Simulation summary

Q: What does r2SCAN meta-GGA give for CaSnO2S in P4mm?
A: The principal EFG component Vzz at the Ca site is 0.63 ×10²¹ V/m², the η of the EFG at Ca is 0.00, the absolute value of eQV_zz/h at the calcium nucleus is 0.621 MHz, the highest zero-field quadrupole resonance frequency of the Ca nuclei is 0.133 MHz, the principal EFG component Vzz at the Sn site is -0.37 ×10²¹ V/m² and the η of the EFG at Sn is 0.00.

Q: What does r2SCAN meta-GGA give for Cs2K2ZnBiP in R3m?
A: The me* is 0.26 m₀.

Task: estimate the HSE06 hybrid DFT result for Cs2CuCdCl6 in I4/mmm.
Answer: calculated direct band gap 2.53 eV

Q: What does r2SCAN meta-GGA give for MgZnSSe in Pmm2 (at p = 1 GPa)?
A: The atomic volume is 22.3 A^3/atom.

Q: What does r2SCAN meta-GGA give for Ra3Sc2UO9 in P-3m1?
A: The electron effective mass along c is 25 m₀.

Task: estimate the r2SCAN meta-GGA result for Mo3IrB3 in Cmcm.
Answer: real part ε1 of the complex permittivity for 633 nm light -5.2 and imaginary part of the dielectric function at 633 nm 30

Q: What does r2SCAN meta-GGA give for Sr5Au4Sn in P4/mmm?
A: The lightness in the CIE L*a*b* color space is 75, the CIELAB a* is 3, the CIELAB b* is 25 and the chroma (C*ab) is 25.

Task: estimate the Stillinger-Weber (force field) result for zinc-blende cadmium(II) sulfide (+3% [110]/[001] shear strain).
Answer: strain energy per atom 3.248 meV atom⁻¹ and τ 1.397 GPa

Task: estimate the r2SCAN with HSE06 band edges result for substitutional Cl on the O site in scheelite-type strontium chromate(VI) (remark: further charges may be stable).
Answer: photoluminescence linewidth at 300 K for recombination of a valence-band hole with the defect in charge state 0 0.62 eV

Task: estimate the PET-OMat-S (machine-learned potential) result for MgIrSn2 in Cmcm.
Answer: Hill shear modulus 35.60 GPa, VRH-averaged elastic modulus E 94.60 GPa, VRH Poisson's ratio 0.329, longitudinal sound velocity vl (polycrystalline) 3.933 km/s, transverse sound velocity vt of the polycrystalline aggregate 1.987 km/s and Debye temperature from elastic constants 240.8 K

Q: What does r2SCAN with HSE06 band edges give for Na on Ge's site in diamond-cubic Ge in Fd-3m (in the growth that favours it most)?
A: The formation energy (charge -2, Fermi level at VBM) is 4.02 eV and the formation energy (charge -3, Fermi level at VBM) is 4.51 eV.

Task: estimate the r2SCAN meta-GGA result for TiRuZn in I4mm.
Answer: K/μ 1.92, compressional wave velocity 5.99 km/s, vt 3.32 km/s, mean acoustic wave velocity 3.70 km/s, T_Debye 453 K and κ_min 1.2 W/mK

Q: What does DFT (PBEsol) give for YTi2TaO8 in I-4m2?
A: The Debye temperature from elastic constants is 486.0 K.

Q: What does HSE06 hybrid DFT give for K2Ac2US6 in C2/m?
A: The calculated direct band gap is 2.81 eV.

Task: estimate the r2SCAN meta-GGA result for Ba2Zn3GaAl4 in P-4m2.
Answer: stiffness coefficient c11 104 GPa, stiffness coefficient c12 17.9 GPa, stiffness coefficient c13 38.7 GPa, stiffness coefficient c33 86.1 GPa, stiffness coefficient c44 44.7 GPa and stiffness coefficient c66 33.5 GPa

Q: What does r2SCAN+rVV10 give for Fe2Re4O16(O2)·12H2O in P-1?
A: The modulus of rigidity is 7 GPa and the Young's modulus is 18 GPa.

Q: What does HSE06 + SOC give for KTiPSe5 in C2/m?
A: The relaxation-time-normalized electrical conductivity of the undoped crystal at 900 K is 0.00042 ×10¹⁸ per Ω m s.

Task: estimate the r2SCAN+rVV10 result for cubic NbN(100) deposited on RbLaS2(10-14).
Answer: shortest interatomic distance across the interface 2.71 angstrom and interface dipole potential step ΔV 0.40 eV

Task: estimate the PBEsol+DMFT result for YCuF6 in R-3.
Answer: highest long-lived on-site d-electron moment in the paramagnetic (PM) phase 1.791 μB and max. d-shell μ_inst 1.839 μB

Task: estimate the r2SCAN+rVV10 result for Cs3TlBr6 in P21/c.
Answer: calculated bandgap 2.25 eV

Q: What does r2SCAN meta-GGA give for Ca2RuIrGaSi in Pmm2 (+6.75% [010]/[100] shear strain) (remark: without LO-TO splitting)?
A: The highest optical phonon frequency at Γ is 364 cm-1.

Q: What does r2SCAN meta-GGA give for SrAu5In2 in Immm?
A: The principal EFG component Vzz at the Sr site is 5.05 ×10²¹ V/m², the η of the EFG at Sr is 0.27, the absolute value of eQV_zz/h at the strontium nucleus is 37.2 MHz, the highest zero-field quadrupole resonance frequency of the Sr nuclei is 6.17 MHz, the principal EFG component Vzz at the In site is 11.4 ×10²¹ V/m² and the η of the EFG at In is 0.78.

Q: What does r2SCAN + SOC give for CeCrTiO6 in P42nm?
A: The spin magnetization is 0.22 T.

Task: estimate the G0W0@r2SCAN, before the exciton result for SrBi2O6 in P-31m.
Answer: calculated Eg (G0W0, no excitonic correction) 3.10 eV

Q: What does r2SCAN+rVV10 give for B2O2S in P21/m?
A: The atomic volume is 14.3 A^3/atom.

Q: What does r2SCAN meta-GGA give for Hf2Mn in Cmcm?
A: The site-resolved magnetic moment (Mn) is 3.74 μB.

Task: estimate the PET-OMat-S (machine-learned potential) result for a CaLaCo4As4(101) slab in P4/mmm (thickness t = 11.1 Å).
Answer: γ_surf 0.90 J/m2

Task: estimate the r2SCAN+rVV10 result for C16H23NO8 in P1.
Answer: energy above hull (E_hull) 260 meV atom⁻¹, cohesive energy 4.60 eV atom⁻¹ and crystal density 1.47 g/cm3

Q: What does r2SCAN+rVV10 give for the Pd(111)/Hf-terminated orthorhombic perovskite-type SrHfO3(010) interface (remark: this method failed a lab check: a work of adhesion's change between two substrates)?
A: The work of separation (WoS) is 1.50 J/m2, the Wad (capped at 2γ_metal) is 1.50 J/m2 and the equilibrium contact angle is 102 deg.

Task: estimate the r2SCAN meta-GGA result for potassium isocyanate (KOCN) in Ima2.
Answer: crystal density 2.11 g/cm3, formation energy with respect to competing phases 53 meV atom⁻¹ and cohesive energy 5.11 eV atom⁻¹

Task: estimate the r2SCAN meta-GGA result for Zr4RhZn in P4/mmm.
Answer: real part ε1 of the complex permittivity for 633 nm light 2.2 and imaginary part of the dielectric function at 633 nm 31

Task: estimate the PET-OMAD-S (machine-learned potential) result for CuSiP2 in I-42d.
Answer: formation energy per atom -0.15 eV atom⁻¹